Computed values

Rb2Ce2TiSe6 (C2/m)
functional: r2SCAN+rVV10
cell volume: 710.4 Å³
number of formula units Z: 2

Au1 Ni1 Pb2 (P-3m1)
functional: OFR2
volume of the conventional unit cell: 85.52 Å³
number of formula units Z: 1

K2GeSeS2 (P-1)
functional: r2SCAN+rVV10
unit-cell volume: 343.6 Å³
number of atoms in the cell: 12

Al3 Co2 (P-3m1)
functional: SevenNet-l3i5 (machine-learned potential)
unit-cell volume: 68.42 Å³
number of formula units Z: 1

Co3Ni2Si5 (C2/m)
functional: PBEsol
volume of the conventional unit cell: 211.8 Å³
number of atoms in the cell: 20

Np1 O8 P2 Sr1 (Cmce)
functional: r2SCAN
unit cell volume: 1255 Å³
number of atoms in the cell: 96

Zr6Fe7 (R-3m)
functional: EAM (force field)
cell volume (hexagonal axes): 586.4 Å³
number of atoms in the cell: 39

Ca3Cu4Sn4 (Immm)
functional: r2SCAN
cell volume (Z = 2): 471.0 Å³

CsPdBr3 (P21/c)
functional: r2SCAN+rVV10
unit cell volume (Z = 4): 670.8 Å³

O8 Ti3 V1 (Immm)
functional: PBEsol
volume of the conventional unit cell (24 atoms): 244.5 Å³

Co3S4 (Fd-3m)
functional: r2SCAN
volume of the unit cell (Z = 8): 792.0 Å³

O4 Zn2 Zr1 (Pnnm)
functional: r2SCAN
cell volume V (14 atoms): 168.7 Å³

Cd2 Mg1 Se5 Zn2 (Imm2)
functional: r2SCAN
unit cell volume: 515.6 Å³
number of formula units Z: 2

F6 K3 Sc1 (I4/m)
functional: HSE06
unit-cell volume (20 atoms): 353.7 Å³
volume per atom: 17.69 Å³

Al3Ag2Cu2 (I4mm)
functional: PBEsol
volume of the conventional unit cell: 204.7 Å³
number of formula units Z: 2

Cu1 In1 La2 S2 Se3 (Cmc21)
functional: r2SCAN+rVV10
unit cell volume: 823.7 Å³
number of formula units Z: 4

Ba2PtCuSb2 (P-6m2)
functional: PET-MAD-S 1.6 (machine-learned potential)
volume of the conventional unit cell: 177.3 Å³
number of formula units Z: 1

Co2 Ni1 Rh1 (P3m1)
functional: PBEsol
cell volume (4 atoms): 45.60 Å³

B2 O6 Rb3 Y1 (Pnnm)
functional: r2SCAN+rVV10
unit cell volume: 369.6 Å³
number of atoms in the cell: 24
volume per atom: 15.40 Å³

Br2 Fr1 Tl1 (R-3m)
functional: r2SCAN
unit cell volume (hexagonal axes): 528.0 Å³
number of formula units Z: 3
volume per atom: 44.00 Å³

Hf3Zr3Ge2O16 (C2)
functional: MACE-MPA-0+D3(BJ) (machine-learned potential)
cell volume: 528.6 Å³
number of formula units Z: 2
volume per atom: 11.01 Å³

Au4 Br3 N3 (C2)
functional: PBE
volume of the conventional unit cell: 429.0 Å³
number of formula units Z: 2

Hg2 Se2 Sn1 (R-3m)
functional: r2SCAN+rVV10
cell volume (hexagonal axes): 373.6 Å³
number of formula units Z: 3
volume per atom: 24.91 Å³

rock-salt BaS (Fm-3m)
functional: LDA
unit cell volume: 248.2 Å³
number of formula units Z: 4

B2 Br1 Cl1 O6 Sr4 (P3m1)
functional: MACE-MPA-0+D3(BJ) (machine-learned potential)
cell volume V (14 atoms): 245.6 Å³
volume per atom: 17.54 Å³

Sn1 Sr1 (Cmcm)
functional: HSE06
cell volume V (Z = 4): 279.3 Å³

MgPuI6 (P-31m)
functional: r2SCAN+rVV10
unit cell volume: 327.4 Å³
number of formula units Z: 1
volume per atom: 40.93 Å³

Sn5Si3 (Amm2)
functional: r2SCAN
unit cell volume: 464.4 Å³
number of formula units Z: 2
volume per atom: 29.03 Å³

O6 Si2 Ti1 (I4/mmm)
functional: PBE
cell volume: 832.7 Å³
number of formula units Z: 4

Al4 As2 In1 Sb3 (R3m)
functional: PBEsol
unit cell volume (hexagonal axes): 829.8 Å³
number of formula units Z: 3

Cd3 Hg2 S2 Te3 (R3m)
functional: r2SCAN
volume of the conventional unit cell (hexagonal axes, 30 atoms): 939.4 Å³

Ge4 Ni7 Pd1 (P-3m1)
functional: r2SCAN
unit cell volume (12 atoms): 143.4 Å³